vdW-DF3-opt2 predicts that SrCd2Br6 [R-3] has a cell volume V (hexagonal axes, 27 atoms) of 835.1 Å³. DFT (r2SCAN) gives Ba2PdO3 [Immm] a unit cell volume of 210.1 Å³, a number of atoms in the cell of 12 and a volume per atom of 17.50 Å³. PBE+U gives V4Mn2Ni3O18 [P-1] a cell volume of 306.2 Å³ and a number of atoms in the cell of 27. MACE-MPA-0 (machine-learned potential) predicts that Y2TeSeF2 [C2/m] has a volume of the unit cell of 566.9 Å³ and a number of atoms in the cell of 24. AM05 predicts that MgScGa2 [P4/mmm] has a unit cell volume of 71.24 Å³ and a number of formula units Z of 1. r2SCAN+rVV10 predicts that Y2RuSi2 [P4/mbm] has a unit cell volume of 190.1 Å³ and a number of formula units Z of 2. SevenNet-0 (machine-learned potential) gives ScTi2Co3 [P4/mmm] a unit-cell volume of 83.30 Å³ and a number of formula units Z of 1. hybrid DFT (HSE06) gives Mg3ScO3N [P4/mmm] a unit-cell volume (8 atoms) of 79.60 Å³.